First-principles data

TbTaC₂ in R3̄m, #166 by r²SCAN -> formation energy -0.62 eV atom⁻¹